DFT results

At the rSCAN level, Rb$_2$SCl$_4$ [I4/mmm] shows a volume of the unit cell of 453.3 Å³, a number of formula units Z of 2 and a volume per atom of 32.38 Å³.
According to SevenNet-l3i5 (machine-learned potential), LaTiNi2Ge2 [P-3m1] has a cell volume V of 104.5 Å³ and a number of formula units Z of 1.
According to optB88-vdW, La$_2$Rh [R$\bar{3}$m] has a unit cell volume (hexagonal axes, Z = 3) of 292.2 Å³.
At the HSE12 level, Sc6Sn2O [Fm-3m] shows a volume of the conventional unit cell (Z = 4) of 714.6 Å³ and a volume per atom of 19.85 Å³.
At the r2SCAN+D3(BJ) level, CO$_2$ [P4$_2$/mnm] (remark: doubtful: two programs disagree under rVV10) shows a volume of the conventional unit cell of 83.86 Å³ and a number of formula units Z of 2.
According to r²SCAN, Sn2CuIn [P4/mmm] has a conventional cell volume of 91.05 Å³ and a number of formula units Z of 1.
According to optB86b-vdW, AlTaCN [P3m1] has a volume of the unit cell of 50.28 Å³, a number of atoms in the cell of 4 and a volume per atom of 12.57 Å³.
According to GGA-PBE, dhcp Al has a unit cell volume (4 atoms) of 66.18 Å³.
According to PET-MAD-S 1.6 (machine-learned potential), SrCa4Mg [P4/mmm] has a cell volume V (Z = 1) of 249.1 Å³ and a volume per atom of 41.52 Å³.
According to MACE-MPA-0 (machine-learned potential), PdNiGe$_2$ [Pmn2$_1$] has a volume of the conventional unit cell (Z = 2) of 121.2 Å³.
According to r2SCAN+rVV10, Ni3GaAs3 [Pmn21] has a cell volume V (14 atoms) of 207.9 Å³.
According to GGA-PBEsol, FeB-type HfB has a conventional cell volume (Z = 4) of 101.7 Å³.